First-principles data

With DFT-r2SCAN, we obtain for Ag<sub>2</sub>HgSiSe<sub>2</sub>S<sub>2</sub> in Fmm2 an effective mass of holes in the a direction of 0.40 mₑ, a m<sub>h</sub>* (∥ b) of 1.0 mₑ and an effective mass of holes in the c direction of 9.8 mₑ.
Calculations on the titanium niobium vanadium nitride Ti<sub>2</sub>Nb<sub>2</sub>VN<sub>5</sub> in P3m1 with DFT-PBEsol yield a bulk modulus B of 311 GPa.
Calculations on Sr2N2S in I41/amd with DFT-r2SCAN yield a volumetric mass density of 3.87 g/cm^3, a formation energy with respect to competing phases of 16 meV atom⁻¹ and a crystal binding energy relative to isolated atoms of 4.59 eV atom⁻¹.
With DFT-r2SCAN, we obtain for the lithium tantalum oxide Li<sub>8</sub>TaO<sub>6</sub> in P-1 a mean local plus induced spin moment per Ta atom of 1 μ_B.
Calculations on Sr4Ca3Sn3N2 in Cmmm with DFT-r2SCAN yield a nitrogen electric field gradient (V<sub>zz</sub>) of -0.54 ×10²¹ V/m², a η<sub>Q</sub>(N) of 0.38, a magnitude of the N quadrupole coupling constant of 0.267 MHz and a highest nuclear quadrupole resonance frequency of nitrogen of 0.225 MHz.
Calculations on Sc<sub>4</sub>CSb<sub>2</sub>N in P-3m1 with DFT-r2SCAN yield an ε<sub>2</sub> at 0.5 eV excluding the intraband (Drude) term of 48, an ε<sub>2</sub> at 0.75 eV excluding the intraband (Drude) term of 50, an ε<sub>2</sub> at 1 eV excluding the intraband (Drude) term of 25, an ε<sub>2</sub> at 1.25 eV excluding the intraband (Drude) term of 25, an ε<sub>2</sub> at 1.5 eV excluding the intraband (Drude) term of 16 and an ε<sub>2</sub> at 2 eV excluding the intraband (Drude) term of 10.
With DD-RSH-CAM, we obtain for the strontium bismuth niobium oxide Sr<sub>2</sub>BiNbO<sub>6</sub> in C2/m (on the lattice of Ba2BiNbO6) a calculated E<sub>g</sub> (direct) of 3.884 eV.
Calculations on RhGa<sub>2</sub> intermetallic in Fm-3m (on the lattice of RhSn2) with DFT-r2SCAN yield an elastic constant C<sub>44</sub> of 19.93 GPa, a polycrystalline P-wave velocity of 2.582 km s⁻¹, a polycrystalline transverse sound velocity of 1.647 km s⁻¹ and a θ<sub>D</sub> from the mean sound velocity of 194.3 K.
Calculations on wurtzite MgSe in P6<sub>3</sub>mc (type: rock salt) with the RPA on a second structure type (on r2SCAN's orbitals) yield a relative energy of the rocksalt phase in the random-phase approximation of -7 meV atom⁻¹.
Calculations on Y<sub>4</sub>ScAg intermetallic in P4/mmm with DFT-r2SCAN yield an ω<sub>p</sub> of 2.85 eV, a v<sub>F</sub>,rms of 2.95 ×10⁵ m/s, a λ × ρ<sub>0</sub> of 19.7 ×10⁻¹⁶ Ω m², a min. plasma freq. of 1.38 eV, a largest principal value of ω<sub>p</sub> of 3.35 eV and a product of bulk resistivity and mean free path (ρ<sub>0λ</sub>) along the optimal axis of 14.4 ×10⁻¹⁶ Ω m².
With r2SCAN with HSE06 band edges, we obtain for O-site C in ferroelectric LiTaO<sub>3</sub> (remark: further charges may be stable) a zero-phonon line (ZPL) for hole capture at q = -2 of 3.39 eV.
Calculations on Mn<sub>2</sub>TeS<sub>6</sub> in C2/m with r2SCAN+rVV10 yield an elastic stiffness constant C<sub>44</sub> of 29.9 GPa, an elastic stiffness constant C<sub>55</sub> of 31.8 GPa, an elastic stiffness constant C<sub>66</sub> of 24.9 GPa, an elastic stiffness constant C<sub>15</sub> of 17.4 GPa, an elastic stiffness constant C<sub>25</sub> of 7.0 GPa and an elastic stiffness constant C<sub>35</sub> of 28.2 GPa.